DFT results

| crystal | space group | system | theory | remark | result |
|---|---|---|---|---|---|
| AlN | Fm-3m | carriers: holes, per-atom: 0.1 | r2SCAN | - | superconducting temperature with 0.1 holes per atom in r2SCAN 0.0 K; superconducting temperature by anisotropic theory with 0.1 holes per atom in r2SCAN 0.0 K; electron-phonon coupling λ with 0.1 holes per atom in r2SCAN 0.27; logarithmic mean energy of the phonons that couple with 0.1 holes per atom in r2SCAN 44.2 meV |
| orthorhombic MgSiN2 | - | +2.4% uniaxial deformation along [100] | r2SCAN | - | volume 10.7 Å³/atom |
| Ba2Mg3AgSn4 | P-4m2 | - | r2SCAN | - | permittivity at 633 nm (ε1) 6.9; permittivity at 633 nm (ε2) 14 |
| Mg2ZnO3 | Immm | - | HSE06+BSE | - | refractive index at 589 nm with excitons 1.962 |
| Rb2Ag2NpSe4 | C2/m | - | r2SCAN+rVV10 | - | mean Bader basin volume (Rb) 27.7 Å³; mean Bader basin volume (Ag) 20.1 Å³; mean Bader basin volume (Np) 20.4 Å³; mean Bader basin volume (Se) 33.4 Å³ |
| Cu3Al(100)/triclinic HfZrO4(101) [baddeleyite (-101)] interface | - | - | r2SCAN+rVV10 | this method failed a lab check: work of separation | work of separation 1.31 J/m² |
| ZrMn2S6 | P-3m1 | - | r2SCAN+rVV10 | - | magnetic moment 0.67 μB/atom |
| V2Co2GaSb | I-42d | - | r2SCAN | - | rms displacement along one axis at 0 K (V) 0.039 Å; rms displacement along one axis at 0 K (Co) 0.037 Å; rms displacement along one axis at 0 K (Ga) 0.038 Å; rms displacement along one axis at 0 K (Sb) 0.031 Å |
| Fe3VSe4 | P-4 | - | r2SCAN | - | shear modulus 17.9 GPa; Young's modulus 46.0 GPa; Poisson ratio 0.28; density 5.08 g/cm³; hydrostatic bulk modulus 35.0 GPa; universal anisotropy index 0.52 |
| ScSnSbTe4 | Cm | - | rev-vdW-DF2 | - | volume 31.4 Å³/atom |
| ordered In0.8Al0.2As0.6Sb0.4 | Imm2 | - | PET-OMat-S (machine-learned potential) | - | formation energy -0.19 eV/atom |
| Sr3Mo2N6 | Imm2 | evaluated at temperature T = 300 K | r2SCAN | - | lattice thermal conductivity (a) 9.2 W/(m K); lattice thermal conductivity (b) 4.3 W/(m K); lattice thermal conductivity (c) 5.0 W/(m K) |
| Zn0.48In0.39Sn0.13O1.325 glass | - | - | r2SCAN+rVV10 | a learned potential made the glass | density 6.418 g/cm³; Young's modulus 109.317 GPa; mean coordination of the cations 5.016; mean bond length 2.076 Å; formation energy -1.687 eV/atom |
| Ba2Ni2Ga | C2/c | - | r2SCAN | - | volume 25.4 Å³/atom |
| Sc2ZrAl2 | Cmcm | - | r2SCAN | - | electrons per atom (filled shells, Sc 3d) 1.9; band centre from the Fermi level (filled shells, Sc 3d) -1.33 eV; electrons per atom (filled shells, Zr 4d) 3.2; band centre from the Fermi level (filled shells, Zr 4d) -1.40 eV; electrons per atom (filled shells, Al 3p) 2.4; band centre from the Fermi level (filled shells, Al 3p) -2.26 eV |
| KF(100) with a La2SiO5(10-1) overlayer | - | - | r2SCAN+rVV10 with HSE06 band edges | - | valence offset (film less substrate) 2.76 eV; conduction offset (film less substrate) 0.61 eV |
| RbSb(PO4)2 | P-3 | - | r2SCAN | - | theoretical band gap 4.09 eV |
| Ag5Al2 | C2/m | - | r2SCAN | - | bulk modulus 108 GPa |
| baddeleyite-type HfO2 | - | C_O-F_i complex | PBE0 | the host may rearrange around C_O–F_i(-1); C_O–F_i can rearrange into a lower defect; F_i can rearrange into a lower defect | binding energy (positive if they attract) (C_O(0) + F_i(-1) → C_O–F_i(-1)) 1.49 eV |
| LaAg2 | Imma | - | r2SCAN | - | reflectance (450 nm) 47 %; reflectance (550 nm) 57 %; reflectance (633 nm) 65 %; reflectance (650 nm) 67 % |
| Nb13Au3 | Amm2 | - | r2SCAN | - | formation energy -0.07 eV/atom |
| RbBiSnBr6 | P312 | - | r2SCAN shifted to the HSE06 gap + spin-orbit coupling | - | refractive index at 589 nm (across c) 2.25; refractive index at 589 nm (along c) 2.20 |
| RhPd12Au3 | P4/mmm | - | r2SCAN | - | site moments (Rh) 1.41 μB |
| Mg2Ga6Sn | Imm2 | - | r2SCAN | - | formation energy -0.03 eV/atom |